r2SCAN+rVV10 run on Ca2GeSe3 (Immm) finished: V/N = 24.7 Å3/atom
DFT-r2SCAN run on Hf2CrNi (#123) finished: Hf local moment = -0.19 Bohr magnetons, Cr local moment = 2.05 Bohr magnetons
DFT-r2SCAN run on Sc12Ni6Ag (#204) finished: Sc 3d orbital occupancy per atom = 1.9, barycentre of the filled part of the Sc 3d band referenced to the Fermi energy = -1.45 eV, Ni 3d orbital occupancy per atom = 8.9, barycentre of the filled part of the Ni 3d band referenced to the Fermi energy = -2.25 eV, Ag 4d orbital occupancy per atom = 9.7, barycentre of the filled part of the Ag 4d band referenced to the Fermi energy = -5.06 eV
r2SCAN+rVV10 run on Tl2CO3 (100) surface (#12), outermost layer Tl, subsurface Tl and CO3 finished: specific surface energy = 0.20 J/m^2
DFT-r2SCAN run on Ca2PdPt5Al4 (Cmmm) finished: V/N = 17.6 Å3/atom
DFT-r2SCAN run on LaRh3BAs (#63) finished: unscreened free-electron (Drude) plasma energy = 2.40 eV, lowest unscreened intraband plasma energy over electric-field directions = 2.30 eV, lowest bulk plasmon energy = 12.80 eV, percentage of solar radiation absorbed by an opaque slab = 51 %, T_vis of a 10 nm film = 26 %, spectral width of the hyperbolic regime = 0.00 eV
DFT-r2SCAN run on YNbF6 (Imm2) finished: computed lowest direct bandgap = 1.11 eV
DFT-r2SCAN run on SrPd2Ge (Pnma) finished: Pd 4d orbital occupancy per atom = 9.4, barycentre of the filled part of the Pd 4d band referenced to the Fermi energy = -2.95 eV, Ge 4s orbital occupancy per atom = 1.5, barycentre of the filled part of the Ge 4s band referenced to the Fermi energy = -8.82 eV, Ge 4p orbital occupancy per atom = 3.2, barycentre of the filled part of the Ge 4p band referenced to the Fermi energy = -2.89 eV